Crystal & Space group & Functional & Result \\
\hline
CdPtF6 & R-3 & PBE0@PBE & calculated band-gap energy 5.14 eV \\
Be2TeSe & P-4m2 & vdW-DF-cx & volumetric mass density 4.72 g/cm³; energy relative to the most stable decomposition products 37 meV per atom \\
monoclinic FeSr$_{9}$O$_{10}$ & P2$_{1}$/m & r2SCAN+U & volumetric mass density 4.91 g/cm³; energy relative to the most stable decomposition products 45 meV per atom \\
orthorhombic AlAgMg & Pnma & r2SCAN & average volume per atom 18.3 Å3/atom \\